With r2SCAN+rVV10, we obtain for HgCdPo2 in R3m a field gradient Vzz (Cd) of 0.33 ×10²¹ V/m² and a field gradient's asymmetry (Cd) of 0.00.